Pd2HgFeO4 (C2/m, #12); LDA; unit cell volume (Z = 2): 199.0 Å³
YTaO4 (P-4m2, #115); PBEsol; unit cell volume (Z = 1): 67.22 Å³
ZrRu5Si4 (P4/mmm); CHGNet 0.3.0 (machine-learned potential); unit cell volume (Z = 1): 137.5 Å³
Ca2NH (P-3m1, #164); LDA; unit cell volume: 60.89 Å³; number of atoms in the cell: 4; volume per atom: 15.22 Å³
SnZnGe2O6 (R3, #146); rev-vdW-DF2; unit cell volume (hexagonal axes): 412.9 Å³; number of atoms in the cell: 30
BaCu3O4 (P4/mmm, #123); r2SCAN; unit cell volume (8 atoms): 119.6 Å³; volume per atom: 14.95 Å³
BaS2 (I4/mcm, #140); r2SCAN+D3; unit cell volume (12 atoms): 327.2 Å³; volume per atom: 27.27 Å³
CoPdSi4 (I41/amd); MACE-MPA-0 (machine-learned potential); unit cell volume (Z = 4): 346.1 Å³
YZrIn4 (F-43m, #216); AM05; unit cell volume (Z = 4): 550.6 Å³
C9H (C2/m, #12); r2SCAN; unit cell volume (80 atoms): 651.2 Å³
Tl2CdBrCl3 (P21/m); PBE; unit cell volume: 500.1 Å³; number of atoms in the cell: 14
ScSF (Pnma, #62); r2SCAN+D3(BJ)+SOC; unit cell volume (Z = 4): 191.6 Å³